{"formula": "Ti2VPt", "sg": "P4/mmm", "xc": "GGA-PBEsol", "unit cell volume [Å³]": 59.17, "number of formula units Z": 1}
{"formula": "monoclinic POF3", "sg": "P2_1/c", "xc": "r2SCAN+D4", "unit cell volume (20 atoms) [Å³]": 278.8}